First-principles data

| Formula | Space group | Case | Functional | Remark | Result |
|---|---|---|---|---|---|
| a-Si–P–Al–O (21 at.% Si, 7.5 at.% P, 4.3 at.% Al and 67.2 at.% O) | - | - | r2SCAN meta-GGA | a learned potential made the glass | total dielectric constant (electronic + ionic) 4.346 |
| monoclinic zinc pyrophosphate | C2/c, No. 15 | - | HSE06 hybrid DFT | - | calculated Eg^dir 5.955 eV |
| cubic Ca₆CuSn₂N | Fm-3m, No. 225 | (100) surface plane | r2SCAN meta-GGA | may be polar | surface formation energy 0.8 J/m² |
| tetragonal yttrium molybdate | P-42₁m, No. 113 | H interstitial | DD-RSH-CAM | further charges may be stable | charge-state transition level (1+/0) referenced to the VBM 5.20 eV; charge-state transition level (1+/0) under the CBM 1.85 eV |
| monoclinic Y₆GeP₂S₃ | C2/m, No. 12 | - | r2SCAN meta-GGA | - | EFG tensor eigenvalue Vzz for Ge 0.48 ×10²¹ V/m²; (Vxx − Vyy)/Vzz at the Ge site 0.84; magnitude of the Ge quadrupole coupling constant 2.25 MHz; frequency of the uppermost Ge NQR line 0.353 MHz; EFG tensor eigenvalue Vzz for P 0.69 ×10²¹ V/m²; (Vxx − Vyy)/Vzz at the P site 0.35 |
| rhombohedral Ba₂SrB₆O₁₂ | R-3c, No. 167 | electron carriers | r2SCAN + SOC | - | highest power factor normalised by the relaxation time at 300 K 3.2 ×10¹⁰ W/(m K² s); highest power factor normalised by the relaxation time at 600 K 9.1 ×10¹⁰ W/(m K² s); highest power factor normalised by the relaxation time at 900 K 15 ×10¹⁰ W/(m K² s) |
| w-boron arsenide | - | - | r2SCAN meta-GGA | signs depend on the cell's orientation | r33 (ionic) -0.20 pm/V; r13 (ionic) 0.04 pm/V; r51 (ionic) 0.06 pm/V |
| In4AsPBi2 | I-4 | - | HISS | - | calculated band gap 0.0 eV |
| Hf on amorphous Al2O3 | - | - | r2SCAN with HSE06 band edges | a learned potential made the glass; doubtful | hole barrier height 4.826 eV |
| tetragonal SrMg₂Sn₂ | P4/nmm, No. 129 | - | HSE06 hybrid DFT | doubtful: it includes the strain energy of another functional's geometry | enthalpy of formation -0.5 eV per atom |
| orthorhombic LiNb₃Cl₈ | Cmce, No. 64 | - | r2SCAN meta-GGA | - | EFG tensor eigenvalue Vzz for Li 0.166 ×10²¹ V/m²; (Vxx − Vyy)/Vzz at the Li site 0.46; magnitude of the Li quadrupole coupling constant 0.161 MHz; frequency of the uppermost Li NQR line 0.083 MHz |
| monoclinic C₂H₁₀F₁₀N₂Np₂ | C2/c, No. 15 | - | r2SCAN+rVV10 | - | energy above hull (E_hull) 31 meV atom⁻¹; cohesion energy 4.58 eV per atom; ρ_calc 5.00 g/cc; formation enthalpy with spin-orbit coupling -1.997 eV per atom |